DFT results

| Compound | Symmetry | Method | Result |
|---|---|---|---|
| Au | - | SevenNet-l3i5 (machine-learned potential) | cell volume (4 atoms) 72.52 Å³ |
| Cs20IrAs3S16F8 | C2 | r2SCAN | unit cell volume 3445 Å³; number of formula units Z 2; volume per atom 35.89 Å³ |
| LaCuOTe | P4/nmm | r2SCAN | conventional cell volume (8 atoms) 163.4 Å³ |
| Au2SiBi2 | P2_1/m | r2SCAN | conventional cell volume (Z = 2) 251.5 Å³ |
| Cu2MoTe4 | I-42m | rVV10+U | conventional cell volume (14 atoms) 402.9 Å³ |
| Ce3Nd5N8 | R-3m | r2SCAN | volume of the conventional unit cell (hexagonal axes, Z = 3) 804.5 Å³ |
| cubic Laves phase ZrMo2 | - | PBE | unit cell volume (24 atoms) 440.4 Å³ |
| Ca2BiI | R-3m | HSE06 | cell volume (hexagonal axes, Z = 3) 435.9 Å³ |
| La2NiIn5Ga5 | I-4m2 | PBE | conventional cell volume (26 atoms) 619.6 Å³ |
| RbAlO2 | Fd-3m | r2SCAN | volume of the conventional unit cell (32 atoms) 516.8 Å³; volume per atom 16.15 Å³ |
| NiMn2S4 | Imma | r2SCAN | conventional cell volume 493.4 Å³; number of atoms in the cell 28 |
| KFeV2O7 | P2/c | PBE+U | unit-cell volume (Z = 2) 283.6 Å³; volume per atom 12.89 Å³ |
| α-Li2IrO3 | C2/m | PBE0 | unit cell volume (Z = 4) 218.6 Å³ |
| Y2AlSi2 | Immm | PBEsol | unit cell volume (Z = 2) 198.4 Å³ |
| MgBe2P2 | P-3m1 | r2SCAN | unit-cell volume (5 atoms) 71.35 Å³ |
| SrCuOCl2 | C2/c | r2SCAN | conventional cell volume 486.0 Å³; number of atoms in the cell 20 |
| Au2ZnSnSTe3 | Cm | PBEsol | unit-cell volume (Z = 2) 455.3 Å³ |
| In3Ga2AlAs6 | Cm | LDA | volume of the conventional unit cell (Z = 2) 596.3 Å³; volume per atom 24.84 Å³ |
| La5YTa2O14 | C2/m | MACE-MPA-0 (machine-learned potential) | unit cell volume (44 atoms) 658.9 Å³; volume per atom 14.97 Å³ |
| Sb4Se4ICl3 | Cm | r2SCAN+D3(BJ) | unit-cell volume 714.5 Å³; number of formula units Z 2 |
| stishovite (SiO2) | - | PBE | volume of the conventional unit cell 48.36 Å³; number of formula units Z 2 |
| FePd2Rh | I-4m2 | SevenNet-l3i5 (machine-learned potential) | cell volume V 116.9 Å³; number of atoms in the cell 8 |
| MgZr2Ni2 | P4/mbm | r2SCAN | volume of the unit cell 170.9 Å³; number of atoms in the cell 10 |
| Rh3PtGa2 | P2/m | PBEsol | volume of the conventional unit cell (6 atoms) 82.69 Å³; volume per atom 13.78 Å³ |